C18H24CuN6O10 (space group P-1) | HSE06 hybrid DFT | max. abs. magnetic moment per Cu atom (within atomic spheres) 0.77 Bohr magnetons
hexagonal Ca3Cu8Sn4 (space group P63mc, No. 186) | r2SCAN meta-GGA (remark: metallic, and in good metals electrons carry most of the heat) | bulk/shear modulus ratio 2.21 | longitudinal elastic wave velocity (v_l) 4.36 km s⁻¹ | v_t 2.31 km s⁻¹ | Debye sound velocity v_D 2.59 km s⁻¹ | Debye temperature θ_D 292 K | κ_min 0.72 W/(m K)
NbY electrode on SiO2 | r2SCAN with HSE06 band edges (remark: a learned potential made the glass; doubtful) | p-type SBH 6.111 eV
tetragonal Sr2RuGaN (space group P4/mmm, No. 123) | r2SCAN meta-GGA | lightness (L*) 86 | color coordinate a* -3 | CIELAB b* 3 | CIELAB chroma 4
orthorhombic La2Pt4ZnAg3 (space group C222, No. 21), biaxially strained by +1% in the (100) plane | r2SCAN meta-GGA (remark: without LO-TO splitting) | highest phonon wavenumber at q = 0 (without LO–TO splitting) 173 1/cm
cubic MoFeCoPb (space group F-43m, No. 216), with the lattice vectors of CrFeCoPb | r2SCAN meta-GGA | magnetic moment per atom 0.75 μB per atom
orthorhombic TaPtTe5 (space group Cmcm, No. 63) | r2SCAN + spin-orbit coupling (remark: The undoped crystal's own electrons and holes change the coefficient by 10 μV/K or more up to 10²¹ per cm³ at 300 K, up to 10²¹ at 600 K and up to 10²¹ at 900 K, and the second set's often at heavier doping and lower temperature too. Those values, of which some even have their sign reversed, hang on the overlap, and on giving electrons and holes the same relaxation time. r2SCAN can close a real gap) | Seebeck coefficient along a at zero doping and T = 300 K 6 μV/K | Seebeck coefficient along a at zero doping and T = 600 K 12 μV/K | Seebeck coefficient along a at zero doping and T = 900 K 18 μV/K | intrinsic S_bb(300 K) 19 μV/K | intrinsic S_bb(600 K) 38 μV/K | intrinsic S_bb(900 K) 56 μV/K
tetragonal ThOSe (space group P4/nmm, No. 129) | r2SCAN meta-GGA | shortest Th–O distance 2.42 angstrom | shortest Th–Se distance 3.11 angstrom
trigonal In3Ga5Se5S3 (space group P3m1, No. 156) | HISS | calculated band-gap energy 2.03 eV
KLiCu2Cl4 (space group I222), neutral Li-on-Cu antisite, 32-atom cell, from the pure elements | r2SCAN meta-GGA | defect formation energy -2.47 eV
tetragonal ZrPdAl2 (space group P4/mmm, No. 123) | r2SCAN meta-GGA | plasma frequency ω_p 4.80 eV | root mean square (RMS) electron velocity on the Fermi surface 6.98 ×10⁵ m/s | electrical resistivity times electron MFP 15.5 ×10⁻¹⁶ Ω m² | minimum plasma frequency 4.73 eV | plasma frequency along the direction where it is highest 4.92 eV | ρλ along the most favorable axis 15.1 ×10⁻¹⁶ Ω m²
tetragonal Ba2Ag4Zn3Ga (space group P-4m2, No. 115) | r2SCAN meta-GGA | imaginary dielectric function ε_2 (interband only) at 0.5 eV 93 | imaginary dielectric function ε_2 (interband only) at 0.75 eV 55 | imaginary dielectric function ε_2 (interband only) at 1 eV 40 | imaginary dielectric function ε_2 (interband only) at 1.25 eV 32 | imaginary dielectric function ε_2 (interband only) at 1.5 eV 28 | imaginary dielectric function ε_2 (interband only) at 2 eV 18
hexagonal PtNi4In (space group P-6m2, No. 187) | MACE-MPA-0 (machine-learned potential) | ΔH_f 0.02 eV per atom
orthorhombic Ag2Au6Ge (space group Cmmm, No. 65) | r2SCAN meta-GGA | ΔH_f 0.03 eV per atom
cubic AlGa2 (space group Fd-3m, No. 227) | DFT (PBEsol) | lowest Γ-point phonon frequency excluding acoustic modes (imaginary reported as negative) -65.36 1/cm
tetragonal SmTc2Si2 (space group I4/mmm, No. 139), (001)-oriented surface | r2SCAN meta-GGA | E_surf 1.63 J m⁻²